According to r²SCAN, hexagonal Mn$_3$Ga (at 600 kelvin) has a median mean free path (MFP) of heat-conducting phonons of 5.5 nm, a median group speed of heat-conducting phonon modes of 2.0 km/s and a median relaxation time of heat-carrying phonons of 3.0 ps. At the r²SCAN+rVV10 level, MgPSe$_2$S [C2/m] (at 300 kelvin) shows a median velocity of phonons carrying heat along the worst-conducting direction of 1.6 km/s and a median lifetime of heat-carrying phonons along the direction of lowest thermal conductivity of 43 ps. At the r²SCAN+U level, SrFe2AmO6 [Pmn21] shows a hull distance of 43 meV per atom, a ρ$_{calc}$ of 7.56 g/cm^3 and a heat of formation with spin-orbit effects included of -2.462 eV atom⁻¹. At the r²SCAN level, half-Heusler ScAuSn shows a Sn 5p electron count per atom (filled states) of 3.3 and a centroid of the occupied Sn 5p PDOS (E$_{VBM}$ = 0) of -2.91 eV.